{"compound": "Sc3Ir", "space_group": "Pnma", "method": "DFT-r2SCAN", "Fermi velocity vF [10⁵ m/s]": 2.15}
{"compound": "ScCd3", "space_group": "P6_3/mmc", "method": "DFT-r2SCAN", "Fermi velocity vF [10⁵ m/s]": 5.51}
{"compound": "Zr3Cu3Sb4", "space_group": "I-43d", "method": "DFT-r2SCAN", "Fermi velocity vF [10⁵ m/s]": 2.12}